Q: What does DFT (LDA) give for orthorhombic SiS2 in Ibam (-1.5% uniaxial strain along [100]) (remark: doubtful: it relaxed to a cell whose proportions differ from the given one's by over 8%)?
A: The lowest zone-centre optic mode frequency (negative when imaginary) is 85.14 cm⁻¹.

Task: estimate the HSE06+D3(BJ) result for TiF in #166 (at 6 gigapascals).
Answer: lowest zone-centre optic mode frequency (negative when imaginary) 180.7 cm⁻¹

Task: estimate the DFT-PBEsol result for Ca2TaNO3 in Cmcm (on the lattice of Sr2TaNO3).
Answer: lowest zone-centre optic mode frequency (negative when imaginary) -164.8 cm⁻¹

Q: What does DFT-r2SCAN give for PbAg2BeTe4 in #121?
A: The lowest zone-centre optic mode frequency (negative when imaginary) is 32.01 cm⁻¹.

Task: estimate the DFT-PBEsol result for InScN2 in #59 (at 6 gigapascals).
Answer: lowest zone-centre optic mode frequency (negative when imaginary) 120.0 cm⁻¹, average lattice thermal conductivity at 300 K 15.10 W m⁻¹ K⁻¹ and orientation-averaged phonon thermal conductivity at 300 K for isotopically pure material 15.12 W m⁻¹ K⁻¹

Task: estimate the DFT-HSE06 result for Al3AgTi2 in #156.
Answer: lowest zone-centre optic mode frequency (negative when imaginary) 58.79 cm⁻¹

Q: What does MACE-MPA-0 (machine-learned potential) give for D022 Al3V (under biaxial strain of +0.5% in the (110) plane)?
A: The lowest zone-centre optic mode frequency (negative when imaginary) is 192.1 cm⁻¹.

Task: estimate the DFT-PBEsol result for ZnNiPtAl in #119.
Answer: lowest zone-centre optic mode frequency (negative when imaginary) 99.80 cm⁻¹, ab-plane electron-phonon resistivity at 300 K 6.733 μΩ cm, e-ph resistivity at 300 K (I ∥ c) 3.405 μΩ cm, total EPC strength λ 0.204 and electron mean free path at 300 K 25.02 nm

Task: estimate the DFT-PBEsol result for SnZn2PtBa in #107.
Answer: lowest zone-centre optic mode frequency (negative when imaginary) 41.28 cm⁻¹

Q: What does DFT-r2SCAN give for ZrHfO4 in #88?
A: The lowest zone-centre optic mode frequency (negative when imaginary) is 74.38 cm⁻¹, the average lattice thermal conductivity at 300 K is 3.595 W m⁻¹ K⁻¹, the κL perpendicular to c at 300 K is 3.863 W m⁻¹ K⁻¹ and the orientation-averaged phonon thermal conductivity at 300 K for isotopically pure material is 3.600 W m⁻¹ K⁻¹.

Task: estimate the DFT-PBEsol result for BaSn2 in P-3m1.
Answer: lowest zone-centre optic mode frequency (negative when imaginary) 90.71 cm⁻¹

Q: What does DFT (LDA) give for Ga2Mn in #123?
A: The lowest zone-centre optic mode frequency (negative when imaginary) is 137.5 cm⁻¹.

Task: estimate the DFT-r2SCAN result for Mg3Mn3Se4Te2 in P3m1 (+1% biaxial strain in the (0001) plane) (remark: not the ground state).
Answer: lowest zone-centre optic mode frequency (negative when imaginary) 24.46 cm⁻¹

Q: What does DFT-HSE06 give for YNi3Cu2 in P6/mmm (+0.75% biaxial strain in the (0001) plane)?
A: The lowest zone-centre optic mode frequency (negative when imaginary) is 44.62 cm⁻¹.

Task: estimate the DFT-r2SCAN result for Hf3PbO8 in Immm (-3% biaxial strain in the (001) plane, other dimensions held).
Answer: lowest zone-centre optic mode frequency (negative when imaginary) -27.19 cm⁻¹, one-third of the trace of the high-frequency dielectric tensor 4.609 and zero-frequency electronic refractive index (directional average) 2.147

Task: estimate the DFT-r2SCAN result for Cd3MgSeTe3 in #25 (uniaxially strained by +2% along [010], zero transverse strain).
Answer: lowest zone-centre optic mode frequency (negative when imaginary) 34.21 cm⁻¹, one-third of the trace of the high-frequency dielectric tensor 6.631 and zero-frequency electronic refractive index (directional average) 2.575

Q: What does SevenNet-0 (machine-learned potential) give for SnHg2GeP4 in #82?
A: The lowest zone-centre optic mode frequency (negative when imaginary) is 39.93 cm⁻¹.

Q: What does PET-MAD-S 1.6 (machine-learned potential) give for Al2TeSe4 in #87?
A: The lowest zone-centre optic mode frequency (negative when imaginary) is 97.40 cm⁻¹, the average lattice thermal conductivity at 300 K is 4.427 W m⁻¹ K⁻¹, the κL perpendicular to c at 300 K is 3.802 W m⁻¹ K⁻¹, the lattice thermal conductivity parallel to c (300 K) is 5.676 W m⁻¹ K⁻¹ and the orientation-averaged phonon thermal conductivity at 300 K for isotopically pure material is 4.542 W m⁻¹ K⁻¹.

Q: What does r2SCAN+D3(BJ) give for Mo2SeTe3 in Pm (+1.5% uniaxial strain along [100])?
A: The lowest zone-centre optic mode frequency (negative when imaginary) is 99.36 cm⁻¹.

Task: estimate the DFT-PBEsol result for NbTaAs4 in #8 (uniaxial strain ∥ [001]: -3%).
Answer: lowest zone-centre optic mode frequency (negative when imaginary) 123.6 cm⁻¹

Q: What does DFT-r2SCAN give for Ca4AsSeSCl in #119 (uniaxially strained by +1% along [100], zero transverse strain)?
A: The lowest zone-centre optic mode frequency (negative when imaginary) is 93.90 cm⁻¹, the one-third of the trace of the high-frequency dielectric tensor is 5.227 and the zero-frequency electronic refractive index (directional average) is 2.286.

Task: estimate the PET-OMat-S (machine-learned potential) result for Pt3Mo in #59 (under biaxial strain of +1.6% in the (100) plane).
Answer: lowest zone-centre optic mode frequency (negative when imaginary) 64.67 cm⁻¹

Task: estimate the PET-OMAD-S+D3(BJ) (machine-learned potential) result for Mg3Cd2S2Te3 in #160.
Answer: lowest zone-centre optic mode frequency (negative when imaginary) 19.22 cm⁻¹

Q: What does DFT-PBEsol give for CdHgC4N4S4 in #82 (uniaxial strain ∥ [100]: -1.5%) (remark: doubtful: the cell isn't fully relaxed)?
A: The lowest zone-centre optic mode frequency (negative when imaginary) is 30.34 cm⁻¹, the one-third of the trace of the high-frequency dielectric tensor is 3.429 and the zero-frequency electronic refractive index (directional average) is 1.852.
Measurements on unstrained CdHgC4N4S4 (I-4) find a refractive index of 1.728 (at 1060 nm, along c, 300 K).

Q: What does DFT-PBEsol give for Y2Si in #166?
A: The lowest zone-centre optic mode frequency (negative when imaginary) is 134.9 cm⁻¹.

Task: estimate the PET-OMat-S (machine-learned potential) result for AgAuSn4 in P4/mmm.
Answer: lowest zone-centre optic mode frequency (negative when imaginary) 26.42 cm⁻¹

Q: What does r2SCAN+rVV10 give for MnSnS4 in P2/m (+3% shear strain between [010] and [001])?
A: The lowest zone-centre optic mode frequency (negative when imaginary) is 105.3 cm⁻¹.

Task: estimate the DFT-HSE06 result for MgGeP2 in #122 (under biaxial strain of -2% in the (100) plane).
Answer: lowest zone-centre optic mode frequency (negative when imaginary) 110.4 cm⁻¹

Q: What does DFT-PBEsol give for CuTiB in #63 (under biaxial strain of -2.25% in the (001) plane)?
A: The lowest zone-centre optic mode frequency (negative when imaginary) is 194.8 cm⁻¹.

Task: estimate the DFT-r2SCAN result for TiNiIrSn in I-4m2 (remark: doubtful: differences from other cells or methods may come from unequal k-meshes, smearings or other settings).
Answer: lowest zone-centre optic mode frequency (negative when imaginary) 125.8 cm⁻¹

Task: estimate the rVV10 result for α-As2Te3 in #12 (+2% equibiaxial strain in (001), other strain components zero).
Answer: lowest zone-centre optic mode frequency (negative when imaginary) 36.48 cm⁻¹

Q: What does MACE-MPA-0 (machine-learned potential) give for B5N2P2As in #44 (remark: doubtful: it relaxed to a cell whose proportions differ from the given one's by over 8%)?
A: The lowest zone-centre optic mode frequency (negative when imaginary) is 162.0 cm⁻¹.